## Ti₃ZnO (space group P6₃/mmc, #194)
PBEsol+DMFT results
calculated electronic band gap: 0.00 eV

## CaCu9Cd2 (space group P4/mbm), (100) surface, 12.4 Å film
DFT (LDA) results
calculated electronic band gap: 0.00 eV

## Tl₂GeI₂Cl₂ (space group I4/mmm, #139)
r2SCAN+rVV10 results
calculated electronic band gap: 1.51 eV

## Na₂ScSbS₄ (space group Imma, #74)
hybrid DFT (HSE06) results
calculated electronic band gap: 1.94 eV

## AgHBrF (space group Cmc21), start: r²SCAN
GW (G₀W₀@r2SCAN) results
calculated electronic band gap: 3.69 eV

## K2ZnP4O12 (space group Cc)
hybrid DFT (HSE06) results
calculated electronic band gap: 7.06 eV

## chalcopyrite ZnGeN₂
HSEsol results
calculated electronic band gap: 3.00 eV
experiment: ZnGeN2 (Pna21): band gap = 3.3 eV (approximate value)

## FeSi-type OsSi, on the r2SCAN structure
DD-RSH-CAM with spin-orbit coupling results
calculated electronic band gap: 0.52 eV
experiment: band gap = 0.34 eV (direct)

## Mg₉Si₅ (space group R32, #155)
hybrid DFT (HSE06) results
calculated electronic band gap: 0.28 eV

## Ag₄OF₂ (space group I4/mmm, #139)
hybrid DFT (HSE06) results
calculated electronic band gap: 0.63 eV

## ordered GeSe₀.₇₅Te₀.₂₅ (space group Pm, #6), +0.8% uniaxial strain along [010]
hybrid DFT (HSE06) results
calculated electronic band gap: 1.05 eV

## SrAg6Si2 (space group P4/mmm)
DFT (PBEsol) results
calculated electronic band gap: 0.00 eV